DFT results

When Zn6GaAl in P4/mmm, tetragonal is calculated with DFT-r2SCAN, the cell volume V (8 atoms) is 119.8 Å³ and the volume per atom is 14.97 Å³.

We ran DFT-r2SCAN on BaMgGaSn2 in I-4m2, tetragonal and found that its cell volume V is 286.3 Å³ and its number of atoms in the cell is 10.

When Sc2InAl3Mg3O12 in Cm is calculated with SevenNet-0 (machine-learned potential), the cell volume V is 472.4 Å³ and the number of atoms in the cell is 42.

When cubic BZO is calculated with DFT-PBE, the cell volume V (Z = 1) is 75.59 Å³.

We ran GFN1-xTB (tight binding) on In4SbAs3 in P-43m, cubic and found that its cell volume V is 237.8 Å³ and its number of formula units Z is 1.

When Zr3MoAl2N2 in P3m1 is calculated with PET-OMat-S (machine-learned potential), the cell volume V is 125.9 Å³ and the number of formula units Z is 1.

When Cu3In2Ga in P6/mmm, hexagonal is calculated with DFT-r2SCAN, the cell volume V is 104.3 Å³ and the number of formula units Z is 1.

We ran WC on sodium cadmium phosphate (NaCdPO4) in I-4, tetragonal and found that its cell volume V (Z = 2) is 218.6 Å³.

We ran DFT-r2SCAN on In3AlO6 in R-3, rhombohedral and found that its cell volume V (hexagonal axes) is 709.8 Å³, its number of atoms in the cell is 60 and its volume per atom is 11.83 Å³.

When Cd2Be2STe3 in P3m1, trigonal is calculated with PET-MAD-S 1.6 (machine-learned potential), the cell volume V is 212.2 Å³ and the number of formula units Z is 1.

When C19H30I2N5Rh in P1, triclinic is calculated with r2SCAN+rVV10, the cell volume V (Z = 1) is 558.6 Å³.

When BeMg2SeTe2 in Imm2, orthorhombic is calculated with DFT-PBEsol, the cell volume V (Z = 2) is 322.7 Å³.

We ran PBE+D3(BJ) on ZnSnO2 in P4mm and found that its cell volume V (Z = 1) is 67.07 Å³.

We ran DFT-PBEsol on SnPbS2 in P4/mmm, tetragonal and found that its cell volume V (Z = 1) is 98.96 Å³.

When anti-NiAs-type rhodium monoboride is calculated with r2SCAN+rVV10, the cell volume V (4 atoms) is 40.16 Å³.

We ran DFT (LDA) on BaZnSi3 in I-4m2, tetragonal and found that its cell volume V is 195.7 Å³, its number of atoms in the cell is 10 and its volume per atom is 19.57 Å³.

We ran DFT-PBEsol on NiPtO3 in R-3, rhombohedral and found that its cell volume V (hexagonal axes, 30 atoms) is 309.7 Å³.

We ran DFT-PBEsol on Ru3Ag in P4/mmm and found that its cell volume V is 56.71 Å³ and its number of atoms in the cell is 4.

When Ga4Al2N3Sb3 in Cm is calculated with PET-MAD-S 1.6 (machine-learned potential), the cell volume V (Z = 2) is 439.3 Å³ and the volume per atom is 18.30 Å³.

When sodium lanthanum oxide (NaLaO2) in R-3m, rhombohedral is calculated with DFT-PBEsol, the cell volume V (hexagonal axes) is 193.9 Å³ and the number of formula units Z is 3.

We ran MACE-MPA-0 (machine-learned potential) on LiCuO2 in C2/m and found that its cell volume V (8 atoms) is 79.04 Å³ and its volume per atom is 9.880 Å³.

We ran DFT-PBE on NiSiC in F-43m, cubic and found that its cell volume V (12 atoms) is 129.7 Å³.

We ran DFT-r2SCAN on Ta3TiMo2 in P4/mmm, tetragonal and found that its cell volume V is 101.8 Å³, its number of atoms in the cell is 6 and its volume per atom is 16.96 Å³.

We ran DFT-HSE06 on Ca6PbO8 in Fm-3m and found that its cell volume V is 882.0 Å³ and its number of formula units Z is 4.

When KMgBiCl6 in P312, trigonal is calculated with PBEsol+D3, the cell volume V is 253.0 Å³ and the number of formula units Z is 1.

We ran optB86b-vdW on 1T-hafnium diselenide in P-3m1, trigonal and found that its cell volume V is 74.56 Å³, its number of formula units Z is 1 and its volume per atom is 24.85 Å³.

When AgCuMgSiTe4 in I-4, tetragonal is calculated with HSEsol, the cell volume V (16 atoms) is 458.4 Å³ and the volume per atom is 28.65 Å³.

We ran r2SCAN+rVV10 on ZnSnAsP in I212121, orthorhombic and found that its cell volume V (Z = 4) is 377.9 Å³.

When Ga3Al2As4Bi in R3m, rhombohedral is calculated with r2SCAN+D4, the cell volume V (hexagonal axes) is 726.7 Å³ and the number of atoms in the cell is 30.

When HfNb5Pd2 in Immm, orthorhombic is calculated with DFT-r2SCAN, the cell volume V (Z = 2) is 280.7 Å³.

When VCu3 in Fm-3m, cubic is calculated with DFT (LDA), the cell volume V (16 atoms) is 183.0 Å³.

When V6FeCo in Pm-3, cubic is calculated with DFT-r2SCAN, the cell volume V (Z = 1) is 98.96 Å³.